DD-r2SCANH with spin-orbit coupling gives orthorhombic SnK2Te3 [#64] a lowest direct band-to-band transition energy minus band gap in DD-r2SCANH of 0.00 eV.
DD-r2SCANH with spin-orbit coupling gives tetragonal CaTe3O8 [#84] a lowest direct band-to-band transition energy minus band gap in DD-r2SCANH of 0.05 eV.